Calculated properties

| crystal | space group | theory | mean atomic volume [Å^3/atom] |
|---|---|---|---|
| Ba3Mn2NbO9 | C2/m, monoclinic | r2SCAN+U | 12.9 |